{"formula": "Zr₂AuCu", "sg": "Cmmm, #65", "xc": "DFT-HSE06", "heat of formation [eV atom⁻¹]": -0.23}
{"formula": "BaAgAmS₃", "sg": "C2/m, #12", "xc": "r²SCAN+rVV10", "heat of formation [eV atom⁻¹]": -1.72}
{"formula": "CuGeBiTe", "sg": "R3m, #160", "xc": "DFT-PBEsol", "heat of formation [eV atom⁻¹]": 0.07}
{"formula": "δ-GaSe", "sg": "P63mc", "xc": "HSE06+D3", "heat of formation [eV atom⁻¹]": -0.67, "experiment": "GaSe (phase not stated): formation enthalpy -145 kJ/mol (single crystal, 298.15 K, combustion and synthesis calorimetry)"}
{"formula": "Ir₂Zn₃Sn₅", "sg": "C2/c, #15", "xc": "DFT-r2SCAN", "heat of formation [eV atom⁻¹]": -0.22}
{"formula": "RbPb2Cl5", "sg": "P21/c", "xc": "HSEsol", "heat of formation [eV atom⁻¹]": -1.48}
{"formula": "Hf₅Te₆Se₂", "sg": "C2/m, #12", "xc": "DFT-r2SCAN", "heat of formation [eV atom⁻¹]": -1.06}
{"formula": "Al₃C₂", "sg": "P3̄m1, #164", "xc": "DFT-r2SCAN", "heat of formation [eV atom⁻¹]": -0.17}
{"formula": "Pt4CuSb3", "sg": "Ibam", "xc": "r²SCAN+rVV10", "heat of formation [eV atom⁻¹]": -0.24}
{"formula": "BaZnTi₂N₄", "sg": "R3̄m, #166", "xc": "DFT-r2SCAN", "heat of formation [eV atom⁻¹]": -0.97}
{"formula": "In2O", "sg": "Imma", "xc": "DFT-r2SCAN", "heat of formation [eV atom⁻¹]": -1.00}
{"formula": "scheelite-type YVO4", "sg": "I41/a", "xc": "DFT-r2SCAN", "heat of formation [eV atom⁻¹]": -3.27}
{"formula": "Ti₂CO", "sg": "R3m, #160", "xc": "DFT-r2SCAN", "heat of formation [eV atom⁻¹]": -1.90}
{"formula": "Hg₂Mg₄S₂Te₃Se", "sg": "Cm, #8", "xc": "DFT-r2SCAN", "heat of formation [eV atom⁻¹]": -0.92}
{"formula": "CsZr₁₂Si₁₂Te₈Se₄Br", "sg": "Cmmm, #65", "xc": "r²SCAN+rVV10", "heat of formation [eV atom⁻¹]": -1.06}
{"formula": "YZr₄N₆", "sg": "Cmcm, #63", "xc": "DFT-PBEsol", "heat of formation [eV atom⁻¹]": -1.82}